First-principles data

- AgBi2PO6 (P2/m): r²SCAN unit-cell volume 141.5 Å³, number of formula units Z 1
- MoCu3Co2 (P-6m2): r²SCAN volume of the unit cell (6 atoms) 73.76 Å³, volume per atom 12.29 Å³
- Cs$_{3}$Na$_{3}$As$_{2}$ (R$\bar{3}$m): r²SCAN volume of the conventional unit cell (hexagonal axes) 979.6 Å³, number of atoms in the cell 24
- Ba(NO2)2·H2O (P65): r²SCAN cell volume (60 atoms) 765.6 Å³
- Y$_{2}$BiSbO$_{8}$ (Cmmm): HSE volume of the conventional unit cell (24 atoms) 328.9 Å³
- B$_{2}$NP (R3m): PET-MAD-S 1.6 (machine-learned potential) volume of the conventional unit cell (hexagonal axes) 105.9 Å³, number of atoms in the cell 12, volume per atom 8.822 Å³
- NiRh$_{2}$Te$_{4}$ (C2/m): r²SCAN conventional cell volume (14 atoms) 303.5 Å³, volume per atom 21.68 Å³
- Cu2ZnIn2S5 (Cm): HSE unit cell volume 424.8 Å³, number of atoms in the cell 20
- Zr5FeSn3 (P63/mcm): r²SCAN unit cell volume (Z = 2) 382.1 Å³
- CsScMo2O8 (P-3m1): r²SCAN conventional cell volume 238.6 Å³, number of formula units Z 1
- Sc$_{2}$O$_{3}$ (R$\bar{3}$c): GGA-PBE unit cell volume (hexagonal axes, 30 atoms) 358.7 Å³
- Y$_{4}$ScAs$_{5}$ (I4/m): r²SCAN unit-cell volume (20 atoms) 478.0 Å³
- GdNi (Cmcm): BEEF-vdW unit cell volume (Z = 4) 169.4 Å³
- Al3Co8Er (P3m1, #156): GGA-PBE unit cell volume (Z = 1) 154.3 Å³
- Cu4Ni (I4/mmm): PET-OMat-S (machine-learned potential) unit cell volume 115.3 Å³, number of atoms in the cell 10
- In2PAs (P-4m2): GFN1-xTB (tight binding) unit cell volume 218.3 Å³, number of formula units Z 2
- Cs2MgH4 (I4/mmm): PET-MAD-S 1.6+D3(BJ) (machine-learned potential) unit cell volume (14 atoms) 262.4 Å³
- HgZn$_{2}$S$_{2}$Te (Imm2): BEEF-vdW unit cell volume 308.9 Å³, number of formula units Z 2
- Hf3NbO8 (Cmmm): GGA-PBEsol unit cell volume 253.3 Å³, number of formula units Z 2, volume per atom 10.55 Å³
- V$_{2}$O$_{5}$ (P2$_{1}$/m): r²SCAN+rVV10 volume of the conventional unit cell (42 atoms) 512.4 Å³
- MgPd$_{2}$Zn (Fm$\bar{3}$m): MACE-MPA-0 (machine-learned potential) cell volume V 242.7 Å³, number of atoms in the cell 16
- BaCaRuInO$_{6}$ (F$\bar{4}$3m): r²SCAN (remark: not the ground state) cell volume (Z = 4) 532.7 Å³
- TmPdZn (Pnma): r²SCAN unit cell volume 224.0 Å³, number of formula units Z 4, volume per atom 18.67 Å³
- LaMg$_{4}$Rh$_{2}$ (P4$_{2}$/mnm): r²SCAN unit-cell volume (14 atoms) 286.0 Å³, volume per atom 20.43 Å³